Simulation summary

r²SCAN+D3(BJ) predicts that zinc-blende CdSe has a unit cell volume of 227.6 Å³, a number of formula units Z of 4 and a volume per atom of 28.45 Å³. PBEsol gives ordered Zn0.5Hg0.5PbO3 (No. 146) a conventional cell volume (hexagonal axes, 30 atoms) of 397.7 Å³. PBEsol gives CaTeF6 (No. 12) a cell volume V (Z = 2) of 320.5 Å³ and a volume per atom of 20.03 Å³. MACE-MPA-0+D3(BJ) (machine-learned potential) gives tetragonal CsAuBr3 perovskite (I4/mmm) a unit cell volume (20 atoms) of 695.2 Å³ and a volume per atom of 34.76 Å³. PBE+U predicts that CsLaCrO4 (P4/nmm) has a unit cell volume (Z = 2) of 227.5 Å³. WC predicts that LaTa2Ir2 (No. 139) has a volume of the conventional unit cell of 208.9 Å³ and a number of atoms in the cell of 10. PBEsol predicts that Rb3NiH6 (No. 225) has a conventional cell volume of 626.9 Å³, a number of atoms in the cell of 40 and a volume per atom of 15.67 Å³. mBEEF gives K4SnPbSe2Te2 (No. 6) a volume of the unit cell (10 atoms) of 406.7 Å³ and a volume per atom of 40.67 Å³. SevenNet-l3i5 (machine-learned potential) predicts that K2PbZn2S4 (C2/m) has a volume of the conventional unit cell of 472.1 Å³ and a number of formula units Z of 2. MACE-MPA-0 (machine-learned potential) predicts that Pb5Se3Te2 (C2/m) has a conventional cell volume of 646.0 Å³, a number of formula units Z of 2 and a volume per atom of 32.30 Å³. r²SCAN+rVV10 gives PbCl2-type BaBrCl (Pnma) a volume of the unit cell (12 atoms) of 369.8 Å³. PET-OMat-S (machine-learned potential) gives LiSbSe2 (Fddd) a unit cell volume of 747.0 Å³, a number of formula units Z of 8 and a volume per atom of 23.34 Å³.